Crystal	Symmetry	Functional	Result
tetragonal ordered BaSe0.75Te0.25	I4/mmm, tetragonal	PBEsol	unit cell volume 593.9 Å³; number of atoms in the cell 16
rhombohedral Bi3SbSe3Te3	R3m, rhombohedral	PBE+D3(BJ)	unit cell volume (hexagonal axes, Z = 3) 906.9 Å³
MgZrCd	P4/nmm	LDA	unit cell volume (6 atoms) 122.6 Å³
monoclinic SnSi4Ge4C	Cm, monoclinic	r2SCANh+SOC	unit cell volume (Z = 2) 395.8 Å³
rhombohedral Al3InS6	R3, rhombohedral	MACE-MPA-0 (machine-learned potential)	unit cell volume (hexagonal axes) 562.2 Å³; number of formula units Z 3
orthorhombic BaNi2P2	Fddd, orthorhombic	r2SCAN	unit cell volume 722.4 Å³; number of formula units Z 8
tetragonal Hf2GeSiO8	I-4, tetragonal	PBEsol	unit cell volume 237.6 Å³; number of atoms in the cell 24
tetragonal Mo2PtRh	I4/mmm, tetragonal	r2SCAN+rVV10	unit cell volume (Z = 2) 117.4 Å³; volume per atom 14.68 Å³
Ca4ZnTe5	R-3m	PET-MAD-S 1.6 (machine-learned potential)	unit cell volume (hexagonal axes, 30 atoms) 920.7 Å³
antifluorite Na2O	-	SevenNet-l3i5+D3(BJ) (machine-learned potential)	unit cell volume (12 atoms) 165.7 Å³
tetragonal Sr2TiVO6	I4/mmm, tetragonal	r2SCAN+U	unit cell volume 234.6 Å³; number of formula units Z 2
BaPbTi2O6	Pmm2	SevenNet-l3i5 (machine-learned potential)	unit cell volume 132.7 Å³; number of atoms in the cell 10; volume per atom 13.27 Å³
monoclinic BaAl2TeO6	C2/c, monoclinic	r2SCAN	unit cell volume 597.2 Å³; number of formula units Z 4; volume per atom 14.93 Å³
tetragonal ScZrN	P4/mmm, tetragonal	r2SCAN	unit cell volume 138.8 Å³; number of formula units Z 3; volume per atom 15.42 Å³
SnGeSe2	Pmc21	rev-vdW-DF2	unit cell volume (8 atoms) 203.7 Å³
rhombohedral ZrH2Po	R3m, rhombohedral	r2SCAN	unit cell volume (hexagonal axes) 181.3 Å³; number of atoms in the cell 12
monoclinic Ca3Sn2PbSe6	C2/m, monoclinic	MS-PBEl	unit cell volume (24 atoms) 665.9 Å³
orthorhombic SbOBr	Pmn2_1, orthorhombic	r2SCAN+rVV10	unit cell volume 122.9 Å³; number of atoms in the cell 6
cubic LaFeO3	Im-3, cubic	r2SCAN+U	unit cell volume 486.4 Å³; number of formula units Z 8
orthorhombic Hf4Sn2SiGeO16	Pmmm, orthorhombic	MACE-MPA-0 (machine-learned potential)	unit cell volume 280.3 Å³; number of atoms in the cell 24
Y2Rh3Ge	R-3m	r2SCAN	unit cell volume (hexagonal axes) 317.7 Å³; number of atoms in the cell 18
monoclinic RbH2PO4	P2_1/m, monoclinic	AM05	unit cell volume 213.4 Å³; number of formula units Z 2; volume per atom 13.34 Å³
D022 ZrAl3	I4/mmm	PBE	unit cell volume (Z = 2) 141.5 Å³
rhombohedral AgAl	R-3m, rhombohedral	r2SCAN	unit cell volume (hexagonal axes, Z = 3) 98.55 Å³
Bi4Fe3CrO12	P1	r2SCAN	unit cell volume (Z = 1) 245.6 Å³
tetragonal AgZnInTe3	I-42d, tetragonal	r2SCAN+rVV10	unit cell volume 1521 Å³; number of atoms in the cell 48
Sn4PtS10	C2/m	rev-vdW-DF2	unit cell volume (30 atoms) 666.5 Å³
L21 Pd2TiIn	-	PET-OMATPES (a learned potential that was trained on r2SCAN), at its own relaxed structure and not DFT's	unit cell volume 263.4 Å³; number of formula units Z 4
monoclinic AgMg3AlS5	Cm, monoclinic	HSE06	unit cell volume 350.4 Å³; number of formula units Z 2; volume per atom 17.52 Å³
trigonal YBiO2S	P3m1, trigonal	HSE06+D3	unit cell volume (5 atoms) 83.95 Å³
Mg3ZnO4	P4/mmm	PBEsol	unit cell volume 77.29 Å³; number of atoms in the cell 8; volume per atom 9.661 Å³
monoclinic HoTaO4	C2/c, monoclinic	r2SCAN	unit cell volume 290.6 Å³; number of formula units Z 4